First-principles data

Calculations on In₂O₆SnSr in No. 146 (in the unit cell of CaIn₂SnO₆) with r2SCAN yield an average nearest-neighbor distance ⟨dNN⟩ of 2.104 angstrom and a mean distance d_avg of the 6 nearest atoms from the Sr site of 2.486 angstrom.